Q: What does DFT (LDA) give for Al5 Co4 Nb1 [P4/mmm, no. 123]?
A: The unit-cell volume is 119.8 Å³ and the number of formula units Z is 1.

Q: What does DFT-r2SCAN give for Mn3 O8 Ti3 [R-3m, no. 166]?
A: The unit cell volume (hexagonal axes) is 473.8 Å³ and the number of atoms in the cell is 42.